Calculated properties

r²SCAN+U run on Ca1 Cl6 Co1 Na2 [R3] finished: effective density of states at the valence band edge at 300 K = 7.8e+20 cm⁻³, VB1–VB2 splitting in the spin channel of the VBM = 0.00 eV, magnitude of the VBM offset between spin channels = 0.03 eV
r2SCAN run on K3(O2)2Cl [Immm] finished: effective density of states at the valence band edge at 300 K = 2.6e+20 cm⁻³, VB1–VB2 splitting in the spin channel of the VBM = 0.12 eV, magnitude of the VBM offset between spin channels = 0.56 eV
r²SCAN+U run on Cr1 Fe1 O6 Y2 [P2_1/c] finished: effective density of states at the valence band edge at 300 K = 2.4e+20 cm⁻³, VB1–VB2 splitting in the spin channel of the VBM = 0.00 eV, magnitude of the VBM offset between spin channels = 0.68 eV
r²SCAN+U run on O7 P2 V1 Zn1 [P-1] finished: effective density of states at the valence band edge at 300 K = 1.3e+21 cm⁻³, VB1–VB2 splitting in the spin channel of the VBM = 0.00 eV
r2SCAN run on Am1 C2 Li1 N4 [P2_1/m] finished: effective density of states at the valence band edge at 300 K = 5.2e+19 cm⁻³, VB1–VB2 splitting in the spin channel of the VBM = 0.00 eV, magnitude of the VBM offset between spin channels = 1.03 eV
r²SCAN+rVV10 run on CsEuBrCl2 [P4/mbm] finished: effective density of states at the valence band edge at 300 K = 1.1e+21 cm⁻³, VB1–VB2 splitting in the spin channel of the VBM = 0.00 eV
r²SCAN+rVV10 run on chalconatronite (Na2Cu(CO3)2·3H2O) finished: effective density of states at the valence band edge at 300 K = 1.4e+21 cm⁻³, VB1–VB2 splitting in the spin channel of the VBM = 0.00 eV, magnitude of the VBM offset between spin channels = 0.00 eV
r²SCAN+U+rVV10 run on Br8 Cs1 Sn2 V1 [P-1] finished: effective density of states at the valence band edge at 300 K = 9e+19 cm⁻³, VB1–VB2 splitting in the spin channel of the VBM = 0.03 eV, magnitude of the VBM offset between spin channels = 0.05 eV
r²SCAN+U run on Mn2 O6 Pb1 Sn1 [R3] finished: effective density of states at the valence band edge at 300 K = 1.9e+20 cm⁻³, VB1–VB2 splitting in the spin channel of the VBM = 0.11 eV, magnitude of the VBM offset between spin channels = 0.27 eV